DFT results

cubic La3RuSi in Pm-3m was studied in DFT (r2SCAN), where its unit-cell volume equals 154.6 Å³ and its number of formula units Z equals 1.

Within DFT (LDA), Cs2TeCl6 in Fm-3m is found to have a unit cell volume of 1025 Å³ and a number of atoms in the cell of 36.